First-principles data

LaMnGa6 (P4/mmm) was studied in r2SCAN meta-GGA (remark: metallic, and in good metals electrons carry most of the heat), where its ratio of bulk to shear moduli (K/G) equals 3.50, its longitudinal wave speed c<sub>L</sub> equals 3.92 km s⁻¹, its v<sub>t</sub> equals 1.78 km s⁻¹, its average speed of sound equals 2.01 km s⁻¹, its Debye temperature (Θ<sub>D</sub>) equals 224 K and its minimal lattice thermal conductivity (k<sub>min</sub>) equals 0.59 W/m·K.
Within r2SCAN+rVV10, Ni<sub>5</sub>GeTe<sub>2</sub> (I4/mmm, #139) (remark: metallic, and in good metals electrons carry most of the heat) is found to have a ratio of bulk to shear moduli (K/G) of 1.38, a longitudinal wave speed c<sub>L</sub> of 3.60 km s⁻¹, a v<sub>t</sub> of 2.18 km s⁻¹, an average speed of sound of 2.41 km s⁻¹, a Debye temperature (Θ<sub>D</sub>) of 286 K and a minimal lattice thermal conductivity (k<sub>min</sub>) of 0.70 W/m·K.
MnTi<sub>2</sub>Se<sub>4</sub> (C2/m, #12) was studied in r2SCAN meta-GGA, where its ratio of bulk to shear moduli (K/G) equals 1.57, its longitudinal wave speed c<sub>L</sub> equals 4.61 km s⁻¹, its v<sub>t</sub> equals 2.71 km s⁻¹, its average speed of sound equals 3.00 km s⁻¹, its Debye temperature (Θ<sub>D</sub>) equals 326 K and its minimal lattice thermal conductivity (k<sub>min</sub>) equals 0.74 W/m·K.
Within r2SCAN meta-GGA, Ag<sub>6</sub>Al (I4/mmm, #139) (remark: metallic, and in good metals electrons carry most of the heat) is found to have a ratio of bulk to shear moduli (K/G) of 3.45, a longitudinal wave speed c<sub>L</sub> of 3.93 km s⁻¹, a v<sub>t</sub> of 1.80 km s⁻¹, an average speed of sound of 2.03 km s⁻¹, a Debye temperature (Θ<sub>D</sub>) of 235 K and a minimal lattice thermal conductivity (k<sub>min</sub>) of 0.63 W/m·K.
Experiment gives MoO3 (Pnma) a Debye temperature of 340 K (calorimetric, specific heat). MoO3 (P4/nmm) was studied in r2SCAN meta-GGA, where its ratio of bulk to shear moduli (K/G) equals 1.46, its longitudinal wave speed c<sub>L</sub> equals 6.96 km s⁻¹, its v<sub>t</sub> equals 4.16 km s⁻¹, its average speed of sound equals 4.61 km s⁻¹, its Debye temperature (Θ<sub>D</sub>) equals 566 K and its minimal lattice thermal conductivity (k<sub>min</sub>) equals 1.4 W/m·K.
Within r2SCAN+U, Co(BF<sub>4</sub>)F (C2/c, #15) is found to have a ratio of bulk to shear moduli (K/G) of 2.13, a longitudinal wave speed c<sub>L</sub> of 3.60 km s⁻¹, a v<sub>t</sub> of 1.93 km s⁻¹, an average speed of sound of 2.16 km s⁻¹, a Debye temperature (Θ<sub>D</sub>) of 275 K and a minimal lattice thermal conductivity (k<sub>min</sub>) of 0.76 W/m·K.
ordered HfIn<sub>0.8</sub>Al<sub>0.2</sub> (P4/mmm, #123) was studied in r2SCAN meta-GGA (remark: metallic, and in good metals electrons carry most of the heat), where its ratio of bulk to shear moduli (K/G) equals 1.74, its longitudinal wave speed c<sub>L</sub> equals 4.17 km s⁻¹, its v<sub>t</sub> equals 2.38 km s⁻¹, its average speed of sound equals 2.65 km s⁻¹, its Debye temperature (Θ<sub>D</sub>) equals 287 K and its minimal lattice thermal conductivity (k<sub>min</sub>) equals 0.66 W/m·K.
Within r2SCAN meta-GGA, La<sub>7</sub>Os<sub>4</sub>C<sub>9</sub> (C2/m, #12) (remark: metallic, and in good metals electrons carry most of the heat) is found to have a ratio of bulk to shear moduli (K/G) of 2.27, a longitudinal wave speed c<sub>L</sub> of 4.54 km s⁻¹, a v<sub>t</sub> of 2.39 km s⁻¹, an average speed of sound of 2.67 km s⁻¹, a Debye temperature (Θ<sub>D</sub>) of 302 K and a minimal lattice thermal conductivity (k<sub>min</sub>) of 0.75 W/m·K.